First-principles data

monoclinic As4ReRh3 [Pm] | PBEsol | cell volume (8 atoms) 122.9 Å³ | volume per atom 15.37 Å³
Ba2CaSr3F6 [C2/m] | r²SCAN | cell volume (Z = 2) 628.0 Å³
orthorhombic Al2FeSi2W [F222] | r²SCAN | cell volume (24 atoms) 312.7 Å³
monoclinic Cl2F4MoRb2 [C2/m] | r2SCAN+U | cell volume (18 atoms) 391.5 Å³